YTaPt6 (space group P4/mmm) was studied in r2SCAN meta-GGA, where its crystallographic density D_x equals 18.23 g/cm^3, its decomposition energy (negative if stable) equals 6 meV per atom, its E_coh per atom equals 6.67 eV/atom and its D(E_F) equals 0.13 per eV per atom.
TiPt6Ge6 (space group P6/mmm, #191) was studied in r2SCAN meta-GGA, where its crystallographic density D_x equals 12.68 g/cm^3, its average nearest-neighbor distance ⟨d_NN⟩ equals 2.568 Å, its lattice constant a equals 5.635 Å, its c-axis lattice parameter equals 7.879 Å and its average of the 10 shortest interatomic distances from the Pt site equals 2.728 Å.
Ag2AlSbTe4 (space group I-4) was studied in r2SCAN+rVV10, where its crystallographic density D_x equals 5.44 g/cm^3.
tetragonal tungsten bronze Ba3Nb5O15 was studied in r2SCAN meta-GGA, where its crystallographic density D_x equals 5.82 g/cm^3, its decomposition energy (negative if stable) equals 1 meV per atom, its E_coh per atom equals 6.64 eV/atom and its D(E_F) equals 0.11 per eV per atom.
Within r2SCAN meta-GGA, Sc5HfN5 (space group C2/m, #12) is found to have a crystallographic density D_x of 5.71 g/cm^3, a decomposition energy (negative if stable) of 28 meV per atom, an E_coh per atom of 6.56 eV/atom and a D(E_F) of 0.28 per eV per atom.
Within r2SCAN meta-GGA, AlSF (space group P-6m2, #187) is found to have a crystallographic density D_x of 2.57 g/cm^3, a decomposition energy (negative if stable) of 231 meV per atom and an E_coh per atom of 4.65 eV/atom.
ZnIn2SiN4 (space group I-42m) was studied in r2SCAN meta-GGA, where its crystallographic density D_x equals 6.18 g/cm^3, its decomposition energy (negative if stable) equals 66 meV per atom and its E_coh per atom equals 4.23 eV/atom.
a-Se0.55Te0.26Ge0.19 was studied in r2SCAN+rVV10 (remark: a learned potential made the glass), where its mass density ρ_m equals 4.66 g/cm^3.
Within r2SCAN meta-GGA, Fe5GeB2 (space group I4/mcm, #140) is found to have a crystallographic density D_x of 7.56 g/cm^3, a decomposition energy (negative if stable) of 37 meV per atom, an E_coh per atom of 5.10 eV/atom and a D(E_F) of 0.47 per eV per atom.
Y(CO3)2 (space group I-42d, #122) was studied in r2SCAN meta-GGA, where its crystallographic density D_x equals 3.34 g/cm^3.
Within r2SCAN meta-GGA, Pd12Cu6Ga (space group R-3, #148) is found to have a crystallographic density D_x of 10.87 g/cm^3, a decomposition energy (negative if stable) of 33 meV per atom, an E_coh per atom of 4.12 eV/atom and a D(E_F) of 0.65 per eV per atom.
Within r2SCAN meta-GGA, NiPdPt2 (space group P4/mmm, #123) is found to have a crystallographic density D_x of 16.32 g/cm^3, a decomposition energy (negative if stable) of -13 meV per atom, an E_coh per atom of 5.15 eV/atom and a D(E_F) of 0.70 per eV per atom.
Ba2AgAl3Ge4 (space group P-4m2, #115) was studied in r2SCAN meta-GGA, where its crystallographic density D_x equals 5.49 g/cm^3.
K6MgBr6Cl2 (space group Fm-3m, #225) was studied in r2SCAN meta-GGA, where its crystallographic density D_x equals 2.53 g/cm^3, its decomposition energy (negative if stable) equals 34 meV per atom and its E_coh per atom equals 3.15 eV/atom.
Within r2SCAN+rVV10, a-Si0.5La0.4Ti0.1O1.8 (remark: a learned potential made the glass) is found to have a dens. of 4.314 g/cm^3, a tensile modulus of 72.7 GPa, an average cation CN of 5.45, a bond length averaged over all bonds of 2.133 Å and an energy of formation ΔE_f of -3.36 eV/atom.
Within r2SCAN+rVV10, a-Se0.69Ge0.31 (remark: a learned potential made the glass) is found to have a mass density ρ_m of 4.14 g/cm^3.